Simulation summary

Compound, Symmetry, Theory, Fraction of the positive contribution to thermal expansion canceled by modes with negative Grüneisen parameters at room temperature (r2SCAN) [%], "α_V/3 at room temperature (r2SCAN, full QHA) [×10⁻⁶ K⁻¹]"
orthorhombic BeGeN₂, Pna2₁, r2SCAN, 0.00, 4.2